Compound, Space group, System, Method, Remark, E_f [eV]
NaSi2, "P4132, #213", "neutral vacant Na site, 24-atom cell, Na-rich growth conditions", AM05, doubtful: it includes the strain energy of another functional's geometry, 1.75
ZrNi5, "F-43m, #216", "neutral vacant Ni site (6-fold site), 24-atom cell, Zr-rich growth conditions", DFT (LDA), -, 1.36
V2Si2O9, Cm, "neutral O vacancy, O-rich", DFT (r2SCAN), -, 2.24
CoNi2Si6, Immm, "neutral Si vacancy (next to 2 Co and 2 Ni), 36-atom cell, from the pure elements", PET-OMat-S (machine-learned potential), -, 1.71
CuPt-ordered Ga2PAs, -, "neutral vacant Ga site (next to 3 As and 1 P), pure-element reservoirs, 28-atom supercell", DFT (LDA), doubtful: it includes the strain energy of another functional's geometry, 3.84
SnSeS, "Imma, #74", "neutral vacant S site, pure-element reservoirs, 24-atom supercell", DFT-PBEsol, -, 1.43
stannite Cu2HgSnSe4, -, "neutral Se-on-Sn antisite defect, pure-element reservoirs, 32-atom supercell", PW91, doubtful: it includes the strain energy of another functional's geometry, 1.96
Au5CuSn6, "P-3m1, #164", "neutral vacant Au site (site 3 of 3), pure-element reservoirs, 36-atom supercell", PW91, doubtful: it includes the strain energy of another functional's geometry, 0.21
inverse spinel MgGa2O4, "Imma, #74", "neutral H interstitial defect, pure-element reservoirs, 28-atom supercell", DFT-PBEsol, -, 2.06
AlCu, "R-3m, #166", "neutral Cu-on-Al antisite defect, 32-atom cell, Al-rich growth conditions", PET-MAD-S 1.6 (machine-learned potential), -, 0.21
TiZrS4, "P3m1, #156", "neutral vacant S site (site 3 of 4), pure-element reservoirs, 24-atom supercell", PET-OMat-S+D3(BJ) (machine-learned potential), -, 2.51
MgAlB4, "Immm, #71", "neutral vacant B site, pure-element reservoirs, 24-atom supercell", DFT (r2SCAN), -, 2.62
Mo2VReS8, "Pmm2, #25", "neutral vacant Mo site (site 2 of 2), pure-element reservoirs, 24-atom supercell", rev-vdW-DF2, -, 5.51
LaAlN2, "I-42d, #122", "neutral vacant N site, in the nitrogen-rich limit", DFT (r2SCAN), -, 4.24
CuAl5, Cmmm, "neutral Cu vacancy, 36-atom cell, Al-rich", DFT-PBEsol, -, 0.77
WMoSeTe3, P3m1, "neutral Mo vacancy, 24-atom cell, from the pure elements", DFT (LDA), doubtful: it includes the strain energy of another functional's geometry, 3.85
Zn3GeO4, "R3m, #160", "neutral Li interstitial defect, pure-element reservoirs, 32-atom supercell", rSCAN, doubtful: it includes the strain energy of another functional's geometry, -2.95
SnSi7, "Cmm2, #35", "neutral Cu interstitial defect, 24-atom cell, Sn-rich growth conditions", PET-OMat-S (machine-learned potential), -, 1.08
HfZr2TiO8, "I-42m, #121", "neutral Hf-on-Zr antisite defect, pure-element reservoirs, 24-atom supercell", MACE-MPA-0 (machine-learned potential), -, -0.58
WMoTe4, P-6m2, "neutral Te-on-W antisite, 24-atom cell, from the pure elements", rev-vdW-DF2, doubtful, 2.44
W2NiCuAl4, "P4/mmm, #123", "neutral vacant Ni site, pure-element reservoirs, 32-atom supercell", SevenNet-0 (machine-learned potential), -, 0.53
GeSi2N4, "P21/m, #11", "neutral vacant N site (site 4 of 4), pure-element reservoirs, 28-atom supercell", DFT-PBE, doubtful, 4.29
Li2SiO3, "Cmc21, #36", "neutral vacant Si site, in the silicon-rich limit", DFT (r2SCAN), -, 12.18
MgZnCl4, P2/m, "neutral Cl vacancy (next to 1 Mg and 2 Zn), 24-atom cell, from the pure elements", PBE+D4, doubtful: it includes the strain energy of another functional's geometry, 4.07